Calculated properties

- ordered Ge0.5Si0.5P (P3m1): r²SCAN+rVV10 with independent particles and HSE06's gap, where absorption reaches 1 per μm (remark: by direct transitions alone, 1.67 eV above the indirect gap) photon energy at α = 1 × 10⁴ cm⁻¹ 2.44 eV
- BaKAs (F-43m): r²SCAN+rVV10 with independent particles and HSE06's gap, where absorption reaches 1 per μm (remark: by direct transitions alone, 0.45 eV above the indirect gap) photon energy at α = 1 × 10⁴ cm⁻¹ 2.03 eV
- GaTeCl (Pnnm): an independent-particle absorption spectrum (r²SCAN+D4, shifted to HSE06's gap) (remark: by direct transitions alone, 0.13 eV above the indirect gap) photon energy at α = 1 × 10⁴ cm⁻¹ 3.18 eV
- VAgTl2S4 (Fddd), gap: HSE06, wavelength: 589, thickness: 500: r²SCAN+rVV10 with independent particles and HSE06's gap, where absorption reaches 1 per μm (remark: by direct transitions alone, 0.26 eV above the indirect gap) photon energy at α = 1 × 10⁴ cm⁻¹ 2.29 eV
- ordered Ba2SbI0.5Cl0.5 (R-3m): r²SCAN+rVV10 with independent particles and HSE06's gap, where absorption reaches 1 per μm (remark: by direct transitions alone, 0.11 eV above the indirect gap) photon energy at α = 1 × 10⁴ cm⁻¹ 1.59 eV
- HgF (I4/mmm): an independent-particle absorption spectrum (r²SCAN, shifted to HSE06's gap) (remark: by direct transitions alone, 1.18 eV above the indirect gap) photon energy at α = 1 × 10⁴ cm⁻¹ 3.57 eV
- CdAs2 (Pna21): r²SCAN+D4 with independent particles and r²SCAN+D4's gap, where absorption reaches 1 per μm photon energy at α = 1 × 10⁴ cm⁻¹ 1.42 eV
- vacancy-ordered double perovskite PtCs2I6: r²SCAN+rVV10 with independent particles and r²SCAN+rVV10's gap, where absorption reaches 1 per μm (remark: by direct transitions alone, 0.68 eV above the indirect gap) photon energy at α = 1 × 10⁴ cm⁻¹ 1.24 eV
- TeBr2Cl2 (P2/c): r²SCAN+rVV10 with independent particles and HSE06's gap, where absorption reaches 1 per μm (remark: by direct transitions alone, 0.03 eV above the indirect gap) photon energy at α = 1 × 10⁴ cm⁻¹ 3.14 eV
- K2NiF4-type SnBa2O4: r²SCAN+rVV10 with independent particles and HSE06's gap, where absorption reaches 1 per μm (remark: by direct transitions alone, 0.39 eV above the indirect gap) photon energy at α = 1 × 10⁴ cm⁻¹ 4.85 eV
- Mg3P2 (P-3m1): r²SCAN with independent particles and HSE06's gap, where absorption reaches 1 per μm (remark: by direct transitions alone, 1.13 eV above the indirect gap) photon energy at α = 1 × 10⁴ cm⁻¹ 2.99 eV
- K2Na2SrP2 (R-3m): r²SCAN+rVV10 with independent particles and HSE06's gap, where absorption reaches 1 per μm (remark: by direct transitions alone, 0.14 eV above the indirect gap) photon energy at α = 1 × 10⁴ cm⁻¹ 1.65 eV
- SnMg3I6Cl2 (P-3m1): r²SCAN+rVV10 with independent particles and G0W0's gap, where absorption reaches 1 per μm (remark: by direct transitions alone, 0.23 eV above the indirect gap) photon energy at α = 1 × 10⁴ cm⁻¹ 4.07 eV
- chalcopyrite ZnSiP2 (I-42d), gap: HSE06, wavelength: 589, thickness: 500: r²SCAN with independent particles and HSE06's gap, where absorption reaches 1 per μm (remark: 0.85 eV above the gap) photon energy at α = 1 × 10⁴ cm⁻¹ 2.91 eV
- BiAlO3 (Cm), gap: HSE06, wavelength: 589, thickness: 500: r²SCAN with independent particles and HSE06's gap, where absorption reaches 1 per μm (remark: by direct transitions alone, 0.51 eV above the indirect gap) photon energy at α = 1 × 10⁴ cm⁻¹ 3.69 eV
- CdAgYP2 (P3m1), gap: HSE06, wavelength: 589, thickness: 500: r²SCAN with independent particles and HSE06's gap, where absorption reaches 1 per μm (remark: by direct transitions alone, 0.29 eV above the indirect gap) photon energy at α = 1 × 10⁴ cm⁻¹ 1.56 eV